Computed values

With r2SCAN with HSE06 band edges, we obtain for Mg-site Al in chalcopyrite MgSiAs2 in No. 122 (Δμ at the growth limit of lowest defect ΔH_f) (remark: further charges may be stable) an energy of formation for net charge +1 with the electron chemical potential at the VBM of -0.41 eV and an energy of formation for net charge 0 with the electron chemical potential at the VBM of 1.36 eV.

Calculations on Mg6Cu16Si7 in Fm-3m with r2SCAN meta-GGA yield a phonon cut-off frequency ν_max of 410 cm^-1, a phonon band centre of 198 cm^-1, a Debye temperature from the mean lattice vibrational frequency of 380 K, a width of the widest forbidden frequency range between phonon bands of 64 cm^-1, a zero-point energy (ZPE) of 36.9 meV/atom and a specific heat at constant volume at 298 K of 0.488 kJ/(kg K).

Calculations on calcium(111) grown on lanthanum yttrium oxide (100), coincidence cell 2 with r2SCAN+rVV10 (remark: this method failed a lab check: work of separation) yield a work of separation of 1.21 J m⁻².

Calculations on Ti4N3O in No. 65 (using the Ti4C3O cell parameters) with HSE12s yield a DOS near E_F (about ±0.2 eV) of 0.299 states/eV per atom.

With r2SCAN+rVV10 shifted to the HSE06 gap, we obtain for C28H26Si2 in No. 2 a refractive index in the long-wavelength limit of 2.10, an electronic part of the relative permittivity (ε_el) of 4.41, a long-wavelength birefringence of 1.051, a 589 nm birefringence of 2.158 and a threshold energy for direct absorption of 1 per micrometer of 1.53 eV.

With r2SCAN with HSE06 band edges, we obtain for N-site C in MgGeN2 in No. 122 a charge-state transition level (1+/3+) referenced to the VBM of 0.39 eV, a charge-state transition level (1+/3+) under the CBM of 3.56 eV, a charge-state transition level (0/1+) referenced to the VBM of 0.66 eV, a charge-state transition level (0/1+) under the CBM of 3.30 eV, a charge-state transition level (1-/0) referenced to the VBM of 2.06 eV and a charge-state transition level (1-/0) under the CBM of 1.89 eV.

Calculations on neutral antisite Nb on the Ga sublattice in Nb2GaC in No. 166 (28-atom host supercell) with DFT (PBEsol) yield a DOS near E_F (about ±0.4 eV) of 0.421 states/eV per atom.

Calculations on MgZnBr4 in No. 12 with r2SCAN+rVV10 yield a hole effective mass along b of 0.87 m₀, a m* of holes at 6° from the c-axis of 2.5 m₀ and a hole effective mass m_h* at 6° from the (100) normal of 4.0 m₀.

With r2SCAN+rVV10, we obtain for AuSe2O5 in No. 15 an elastic constant C46 of -1.4 GPa.

Calculations on CuNi3O6 in No. 65 with r2SCAN+U yield a μ_0M_s of 0.12 T and a spin polarization at the Fermi level of 98 %.

Calculations on a thin film exposing the (100) face of LaIrGeN (~10 Å thick, indexed on the ordered crystal's axes, outermost Ir replaced by Co) with DFT (PBEsol) yield an electron work function of 3.1 eV.

Calculations on Au4GeSb3 in No. 221 with MN12-SX yield a computed E_g of 0.0 eV.

Calculations on CdGaSbTe in No. 160 with r2SCAN and r2SCAN+rVV10 yield an ω_LO,max of 219 cm^-1.

With r2SCAN+rVV10, we obtain for I41/amd Sn(100) on P6/mmm AlB2(10-12) a work of separation of 1.33 J m⁻², a d_min (film–substrate) of 2.44 Å and a contact potential difference of -1.02 eV.

With strained cells' stresses (r2SCAN+rVV10), we obtain for CuAsTeSe in No. 62 (temperature: 600, bands: hse06, carriers: electrons, doping: 19) a longitudinal modulus C_L as entered in AMSET of 71 GPa.

Calculations on BiBO3 in No. 14 with r2SCAN meta-GGA yield a principal EFG component V_zz at the Bi site of -34.9 ×10²¹ V/m², a (V_xx − V_yy)/V_zz at the Bi site of 0.14, an absolute value of the nuclear quadrupole coupling constant of bismuth of 356 MHz, a frequency of the uppermost Bi NQR line of 59.2 MHz, a principal EFG component V_zz at the B site of 3.10 ×10²¹ V/m² and a (V_xx − V_yy)/V_zz at the B site of 0.03.